Simulation summary

compound	space group	system	theory	remark	result
BaCuBi	P6₃/mmc, no. 194	free holes	r2SCAN + spin-orbit coupling	The undoped crystal's own electrons and holes change the coefficient by 10 μV/K or more up to 10²⁰ per cm³ at 300 K, up to 10²⁰ at 600 K and up to 10²⁰ at 900 K, and the second set's often at heavier doping and lower temperature too. Those values, of which some even have their sign reversed, hang on the overlap, and on giving electrons and holes the same relaxation time. r2SCAN can close a real gap	largest ratio of power factor to scattering time at 300 K 1.3 ×10¹⁰ W/(m K² s); largest ratio of power factor to scattering time at 600 K 4.8 ×10¹⁰ W/(m K² s)
RaBaSe₂	R3̄m, no. 166	-	HSE06	-	minimum optical phonon frequency ω_min at the Γ point (imaginary modes negative) 61.05 cm-1
FeB-type hafnium monosilicide	-	-	r2SCAN	-	real part of the dielectric function at 633 nm 0.50; Im(ε) at 633 nm 20
Ba₃Bi₂S₇	C2/m, no. 12	-	r2SCAN+rVV10	-	shortest S–S distance 2.09 angstrom; closest Bi–S contact distance 2.50 angstrom; closest Ba–S contact distance 3.14 angstrom
double perovskite Ba2ScTaO6	Fm-3m	(210) surface	r2SCAN	-	surface energy σ 1.39 J/m²
neodymium tin oxide	Fd3̄m, no. 227	-	r2SCAN	-	vibrational free energy F_vib at T = 50 K 62 meV/atom; vibrational free energy F_vib at T = 100 K 61 meV/atom; vibrational free energy F_vib at T = 200 K 51 meV/atom; vibrational free energy F_vib at T = 298 K 33 meV/atom; vibrational free energy F_vib at T = 600 K -57 meV/atom; vibrational free energy F_vib at T = 1000 K -233 meV/atom
Au₇Pt₂	P3̄1m, no. 162	-	PBEsol	-	ΔHf 0.02 eV atom⁻¹
Zr₂TiAuC	P4/mmm, no. 123	-	r2SCAN	-	absolute value of the nuclear quadrupole coupling constant of titanium 84.4 MHz; highest-frequency Ti NQR line 18.1 MHz; carbon electric field gradient (Vzz) -0.27 ×10²¹ V/m²; asymmetry parameter η of the C EFG tensor 0.00
ScBr₂Cl	C2/m, no. 12	-	r2SCAN+rVV10	-	absolute value of the nuclear quadrupole coupling constant of bromine 94.8 MHz; highest-frequency Br NQR line 47.7 MHz; chlorine electric field gradient (Vzz) -5.50 ×10²¹ V/m²; asymmetry parameter η of the Cl EFG tensor 0.37; absolute value of the nuclear quadrupole coupling constant of chlorine 10.9 MHz; highest-frequency Cl NQR line 5.56 MHz
Ho6WO12	R-3	-	r2SCAN	4f levels left out	energy above the hull (EAH) 0.0 meV/atom; D_calc 9.03 g/cm³; formation enthalpy with spin-orbit coupling -3.668 eV atom⁻¹
Li₂SrBe₄O₆	P4/ncc, no. 130	-	r2SCAN shifted to the HSE06 gap	-	photon energy at which the direct absorption coefficient reaches 1 μm⁻¹ 7.46 eV; calculated absorption threshold measured from the band-gap energy 0.21 eV; photon energy at which the direct absorption coefficient reaches 10 μm⁻¹ 7.87 eV; 589 nm absorption coefficient due to k-conserving transitions 0.00 per μm; ideal solar cell efficiency for a 0.5 μm thick absorber with direct absorption only 0.0 %
La₄N₂Te₂Se	C2/m, no. 12	-	HSE06 + spin-orbit coupling	-	undoped electrical conductivity over relaxation time at 600 K 6.3e-05 ×10¹⁸ per Ω m s; undoped electrical conductivity over relaxation time at 900 K 0.0054 ×10¹⁸ per Ω m s